Computed values

At the MACE-MPA-0 (machine-learned potential) level, LaBaNS in Pca2_1, No. 29 shows a bulk modulus K of 44 GPa.
At the HSE06 level, Al on Zr's site next to W on Hf's site in HfZrO4 in Pc (an ordered alloy) (remark: shallow levels aren't counted) shows a highest charge state in which the defect is stable of 2 e.
According to r2SCAN, PbAu6Ti in C2/m, No. 12 has a nearest-neighbor distance averaged over all atoms of 2.844 angstrom, a unit-cell edge length b of 3.917 angstrom, a c of 9.421 angstrom, a cell angle beta (conventional cell) of 112.1 deg and an average of the 12 shortest interatomic distances from the Pb site of 3.217 angstrom.
At the r2SCAN level, Bi3Nb12Sb in Pmmm, No. 47 shows a bulk modulus K of 171 GPa.
At the r2SCAN level, SnRhFeTi in F-43m, No. 216 shows a small-sphere absorption in water over the 400–700 nm range of 11 μm²/μm³ and a small-sphere absorption in water over the 700–1350 nm range of 4.7 μm²/μm³.
According to r²SCAN with spin–orbit coupling, n-type carriers in arsenolamprite (arsenic) (remark: The undoped crystal's own electrons and holes change the coefficient by 10 μV/K or more up to 10¹⁸ per cm³ at 300 K, up to 10¹⁹ at 600 K and up to 10²⁰ at 900 K, and the second set's often at heavier doping and lower temperature too. Those values hang on the gap, and on giving electrons and holes the same relaxation time. r2SCAN usually makes a gap too narrow. HSE06 gives these bands a gap of 0.28 eV) has a Seebeck coefficient at 300 K and a carrier concentration of 1e+18 cm⁻³ of -88 μV K⁻¹, a Seebeck coefficient at 300 K and a carrier concentration of 1e+19 cm⁻³ of -130 μV K⁻¹ and a Seebeck coefficient at 300 K and a carrier concentration of 1e+20 cm⁻³ of -56 μV K⁻¹.
At the r2SCAN level, In2CuTi in P4/mmm, No. 123 shows a principal component of the electric field gradient at the titanium site of -0.34 ×10²¹ V/m², an asymmetry parameter of the electric field gradient at Ti of 0.00, a Ti NQCC (absolute value) of 2.04 MHz, a position of the highest-frequency peak in the titanium NQR spectrum of 0.438 MHz, a principal component of the electric field gradient at the copper site of 2.35 ×10²¹ V/m² and an asymmetry parameter of the electric field gradient at Cu of 0.00.
At the optB86b-vdW+U level, CrSiO3 in Pmma, No. 51 (parallel spins) shows an atomic volume of 12.2 Å^3/atom.
At the r2SCAN level, SnEuTeO6 in P312, No. 149 (300 K) shows a third-order force as a percentage of the second-order force for classical thermal displacements of 17, a 4ph percentage of the scattering rate of heat-carrying modes of 5 and a percentage contribution of tunneling to thermal conductivity of 3.
At the r2SCAN level, Sr3P14 in P2_1/c, No. 14 (600 K) shows a phonon frequency below which 50% of the heat is carried for a grain size of 100 nm of 40 cm-1 and a phonon frequency below which 90% of the heat is carried for a grain size of 100 nm of 101 cm-1.
According to r2SCAN, Rh7La3P2 in Cmmm, No. 65 (remark: metallic, and in good metals electrons carry most of the heat) has a K/G of 2.84, a longitudinal acoustic velocity of 4.83 km/s, a transverse speed of sound of 2.37 km/s, an average elastic wave velocity v_m of 2.66 km/s, a characteristic Debye temperature Θ of 302 K and a κ_ph,min of 0.77 W/(m K).
According to r2SCAN, BeFeMnTi in F-43m, No. 216 has an enthalpy of formation of -0.07 eV per atom.